Compound	Space group	System	Theory	Remark	Result
huntite-type NdGa₃(BO₃)₄	-	neodymium vacancy	r2SCAN with HSE06 band edges	further charges may be stable	E_ZPL (electron capture, initial charge -2) 4.50 eV; structural relaxation energy after a defect of charge -2 captures an electron 1.36 eV; average phonon energy for electron capture in charge state -2 95 meV; lower bound on the Huang–Rhys factor S for electron capture in charge state -2 14.4; classical barrier for nonradiative electron capture in the -2 charge state 1.81 eV; emission peak energy for radiative electron capture in charge state -2 3.14 eV
Sr₂Pd₆ZnAs	C2/m	-	DFT (r2SCAN)	-	average Bader charge of Sr 1.44 e; average Bader charge of Pd -0.50 e; average Bader charge of Zn 0.21 e; average Bader charge of As -0.10 e
PaRuAsH	P4/nmm	-	DFT (r2SCAN)	-	real part of the dielectric function at 633 nm 8.9; absorptive part ε_2 of the complex permittivity for 633 nm light 18
Ag (110) on a LaRhO₃ (100) substrate, coincidence cell 2	-	-	r2SCAN+rVV10	this method failed a lab check: work of separation	W_sep 1.39 J/m2